Within r2SCAN meta-GGA, GeF3 (P21/c) is found to have a calculated band-gap energy of 4.52 eV.